1. BaMn2O(PO4)2 in C2: r2SCAN+U unit cell volume (28 atoms) 373.2 Å³
2. URhPtGaSi in P4/nmm: DFT (r2SCAN) unit cell volume (10 atoms) 175.8 Å³